With GGA-PBE, we obtain for CeRh3B (Pm-3m, #221) a net magnetization of 0.0 Bohr magnetons per atom.
Calculations on a 2D slab of CoSO (P3m1, #156) (1 layer) with rev-vdW-DF2 (remark: doubtful) yield an E_vac − E_F of 5.4 eV.
With a learned potential, quasi-harmonic to first order, on a structure that the potential relaxed and DFT didn't, we obtain for ScReC2 (P63/mmc) a coefficient of linear thermal expansion parallel to c at 300 K (machine learning force field) of 4.7 ×10⁻⁶ K⁻¹.
With r2SCAN+rVV10, we obtain for CsIBr (I4/mmm) a calculated band gap of 2.3 eV.